DFT results

triclinic CuNbO<sub>3</sub>F [P-1] was studied in DFT-r2SCAN, where its ratio of bulk to shear moduli (K/G) equals 2.12, its longitudinal acoustic velocity equals 5.57 km s⁻¹, its sound velocity v<sub>T</sub> (shear mode) equals 3.00 km s⁻¹, its average sound velocity equals 3.35 km s⁻¹, its θ<sub>D</sub> equals 430 K and its κ<sub>min</sub> equals 1.2 W/m-K.